1. Fm-3m ZrN(100) on Cmcm YGe(010): r2SCAN+rVV10 work of separation per unit area 1.68 J/m^2, shortest interatomic distance across the interface 2.54 Å, contact potential difference -2.30 eV